First-principles data

Sr2MgBiSb (space group Cmc21) by r2SCAN+rVV10 → field gradient Vzz (Mg) 0.77 ×10²¹ V/m², field gradient's asymmetry (Mg) 0.77, quadrupole coupling size (Mg) 3.73 MHz, highest NQR line (Mg) 1.02 MHz, field gradient Vzz (Bi) -20.1 ×10²¹ V/m², field gradient's asymmetry (Bi) 0.34
MoSeTe/PtTeSe bilayer by r2SCAN+rVV10 with HSE06 band edges (remark: this method failed a lab check: barrier for holes) → hole barrier from the lower sheet into the upper -0.430 eV